Simulation summary

[PBEsol+DMFT] Ni3In2Bi [No. 191], P6/mmm configuration, 67% heteroatomic pairs: Sommerfeld coefficient = 10.554 mJ/(mol K²)
[PBEsol+DMFT] V5C3P2 [No. 166]: Sommerfeld coefficient = 17.49 mJ/(mol K²)
[PBEsol+DMFT] Sc2Fe2CoAl [C2/m]: Sommerfeld coefficient = 74.64 mJ/(mol K²)
[PBEsol+DMFT] SmNiO3 [No. 221], P4/mmm starting geometry: Sommerfeld coefficient = 6.655 mJ/(mol K²)